DFT results

r2SCAN predicts that Sn6S5Te (C2/m) has an average nearest-neighbor distance at the 6-coordinate Sn site of 2.972 Å.